Simulation summary

crystal; space group; system; method; result
KSc2Te4; R-3m; -; r2SCAN; "calculated density 4.22 g/cc; decomposition energy (negative if stable) 45 meV/atom; crystal binding energy relative to isolated atoms 3.89 eV atom⁻¹; DOS at the Fermi level 0.24 per eV per atom"
monoclinic Sr₂AlS₃; P2, monoclinic; -; r2SCAN; "calculated density 3.12 g/cc; decomposition energy (negative if stable) 111 meV/atom; crystal binding energy relative to isolated atoms 4.59 eV atom⁻¹"
Co3Ga; I4/mmm; -; PBEsol; "calculated density 9.200 g/cc; nearest-neighbor distance averaged over all atoms 2.482 Å; lattice parameter a 3.617 Å; average nearest-neighbor distance at the 12-coordinate Co site 2.508 Å"
rhombohedral Pb₃MgS₂Se₂; R-3m, rhombohedral; -; HSE06; "calculated density 7.039 g/cc; nearest-neighbor distance averaged over all atoms 2.916 Å; lattice parameter a 4.142 Å; unit-cell edge length c 41.35 Å; average nearest-neighbor distance at the 6-coordinate Mg site 2.744 Å"
tetragonal TbMnCoSi₂; I-4m2, tetragonal; -; PBEsol; "calculated density 7.506 g/cc; nearest-neighbor distance averaged over all atoms 2.421 Å; mean separation ⟨d⟩ between manganese and its 4 closest neighbors 2.275 Å; mean separation ⟨d⟩ between cobalt and its 4 closest neighbors 2.275 Å"
monoclinic MoWSiGe₃; Cm, monoclinic; 2 + 2 superlattice; r2SCAN; "calculated density 9.945 g/cc; nearest-neighbor distance averaged over all atoms 2.638 Å; lattice parameter a 8.091 Å; unit-cell edge length b 4.659 Å; unit-cell edge length c 9.314 Å; β (conventional cell) 90.00 degrees"
tetragonal KMgBi; P4/nmm, tetragonal; -; r2SCAN; "calculated density 4.48 g/cc; decomposition energy (negative if stable) -148 meV/atom; crystal binding energy relative to isolated atoms 2.24 eV atom⁻¹"
orthorhombic InTa₂Se₄; Imm2, orthorhombic; -; r2SCAN+rVV10; "calculated density 7.72 g/cc; crystal binding energy relative to isolated atoms 5.13 eV atom⁻¹; DOS at the Fermi level 0.37 per eV per atom"